{"compound": "F₈O₅Sb₆", "space_group": "P1, #1", "method": "r2SCAN", "powder SHG coefficient [pm/V]": 2.90, "maximum second-order NLO coefficient d for co-polarized fundamental and SH waves [pm/V]": 5.09, "Miller's rule coefficient Δ [pm/V]": 0.220}
{"compound": "BiCoTi", "space_group": "F-43m, #216", "method": "r2SCAN", "powder SHG coefficient [pm/V]": 14.4, "maximum second-order NLO coefficient d for co-polarized fundamental and SH waves [pm/V]": 19.7, "index of refraction (n)": 4.517, "Miller's rule coefficient Δ [pm/V]": 0.002}
{"compound": "KLaGeSe4", "space_group": "P21", "method": "r2SCAN", "powder SHG coefficient [pm/V]": 8.44, "maximum second-order NLO coefficient d for co-polarized fundamental and SH waves [pm/V]": 20.3, "Miller's rule coefficient Δ [pm/V]": 0.103}
{"compound": "Ba3Sc2Ge4O14", "space_group": "C2", "method": "r2SCAN", "powder SHG coefficient [pm/V]": 1.26, "maximum second-order NLO coefficient d for co-polarized fundamental and SH waves [pm/V]": 1.81, "Miller's rule coefficient Δ [pm/V]": 0.093}
{"compound": "B₃H₁₂Li₂Rb", "space_group": "P6₂22, #180", "method": "r2SCAN", "powder SHG coefficient [pm/V]": 0.00, "maximum second-order NLO coefficient d for co-polarized fundamental and SH waves [pm/V]": 0.00}
{"compound": "Ga₃LaO₇Sr", "space_group": "Cmm2, #35", "method": "r2SCAN", "powder SHG coefficient [pm/V]": 0.12, "maximum second-order NLO coefficient d for co-polarized fundamental and SH waves [pm/V]": 0.20, "Miller's rule coefficient Δ [pm/V]": 0.008}
{"compound": "Ta3Sb(PO4)6", "space_group": "R3", "method": "r2SCAN", "powder SHG coefficient [pm/V]": 1.54, "maximum second-order NLO coefficient d for co-polarized fundamental and SH waves [pm/V]": 2.21, "Miller's rule coefficient Δ [pm/V]": 0.139}
{"compound": "CdMoTeO6", "space_group": "P-421m", "method": "r2SCAN", "powder SHG coefficient [pm/V]": 4.77, "maximum second-order NLO coefficient d for co-polarized fundamental and SH waves [pm/V]": 6.52, "Miller's rule coefficient Δ [pm/V]": 0.110}
{"compound": "quartz-type AlAsO₄", "method": "r2SCAN", "powder SHG coefficient [pm/V]": 0.56, "maximum second-order NLO coefficient d for co-polarized fundamental and SH waves [pm/V]": 0.82, "Miller's rule coefficient Δ [pm/V]": 0.148}
{"compound": "Al₃B₄DyO₁₂", "space_group": "R32, #155", "method": "r2SCAN", "powder SHG coefficient [pm/V]": 1.25, "maximum second-order NLO coefficient d for co-polarized fundamental and SH waves [pm/V]": 1.81, "Miller's rule coefficient Δ [pm/V]": 0.138}
{"compound": "RbGe3TaO9", "space_group": "P-6c2", "method": "r2SCAN", "powder SHG coefficient [pm/V]": 0.10, "maximum second-order NLO coefficient d for co-polarized fundamental and SH waves [pm/V]": 0.14, "Miller's rule coefficient Δ [pm/V]": 0.012}
{"compound": "BaGeMg₃N₄", "space_group": "Cm, #8", "method": "r2SCAN", "powder SHG coefficient [pm/V]": 10.4, "maximum second-order NLO coefficient d for co-polarized fundamental and SH waves [pm/V]": 20.5, "Miller's rule coefficient Δ [pm/V]": 0.108}
{"compound": "MgZn4O5", "space_group": "P3m1", "method": "r2SCAN", "powder SHG coefficient [pm/V]": 6.16, "maximum second-order NLO coefficient d for co-polarized fundamental and SH waves [pm/V]": 13.0, "Miller's rule coefficient Δ [pm/V]": 0.240}
{"compound": "GaAlTeS", "space_group": "P3m1", "method": "r2SCAN", "powder SHG coefficient [pm/V]": 19.4, "maximum second-order NLO coefficient d for co-polarized fundamental and SH waves [pm/V]": 29.7, "Miller's rule coefficient Δ [pm/V]": 0.098}
{"compound": "La6Al2SiS14", "space_group": "P3", "method": "r2SCAN", "powder SHG coefficient [pm/V]": 2.16, "maximum second-order NLO coefficient d for co-polarized fundamental and SH waves [pm/V]": 3.27, "Miller's rule coefficient Δ [pm/V]": 0.016}
{"compound": "defect chalcopyrite HgGa2Te4", "space_group": "I-4", "method": "r2SCAN", "powder SHG coefficient [pm/V]": 120, "maximum second-order NLO coefficient d for co-polarized fundamental and SH waves [pm/V]": 164, "Miller's rule coefficient Δ [pm/V]": 0.163}